## FeMn4O8 (space group C2/m)
r2SCAN+U results
unit cell volume: 302.9 Å³
number of formula units Z: 2
volume per atom: 11.65 Å³

## Cs2O21Ta2Y10 (space group P21/m)
r2SCAN+rVV10 results
volume of the conventional unit cell (70 atoms): 1025 Å³
volume per atom: 14.64 Å³

## O10TiUV2 (space group C2/c)
r2SCAN results
conventional cell volume: 691.6 Å³
number of formula units Z: 4

## Cu7Pt5 (space group Cm)
r2SCAN results
unit cell volume (24 atoms): 317.4 Å³

## S7SeSn3Ti (space group R3m)
r2SCAN results
unit cell volume (hexagonal axes, Z = 3): 840.1 Å³

## Lu3PS3 (space group Pm-3m)
r2SCAN results
unit cell volume (Z = 1): 157.6 Å³
volume per atom: 22.51 Å³

## CaF9K3Ni2 (space group P-3m1)
r2SCAN+U results
volume of the conventional unit cell: 213.2 Å³
number of atoms in the cell: 15

## Bi2K2Pt4Sn3Te2Zr5 (space group I-4m2)
r2SCAN+rVV10 results
volume of the conventional unit cell: 926.3 Å³
number of atoms in the cell: 36

## BiInO8V2 (space group I-4)
CHGNet 0.3.0+D3(BJ) (machine-learned potential) results
unit-cell volume: 290.0 Å³
number of formula units Z: 2

## BiCs2Cu3S4 (space group P213)
r2SCANh results
volume of the conventional unit cell: 1229 Å³
number of atoms in the cell: 40
volume per atom: 30.72 Å³

## zirconium nitride iodide (space group R-3m)
r2SCAN+rVV10 results
unit cell volume (hexagonal axes, 18 atoms): 380.9 Å³
volume per atom: 21.16 Å³

## CSn7 (space group P-43m)
PBEsol results
unit cell volume (Z = 1): 233.5 Å³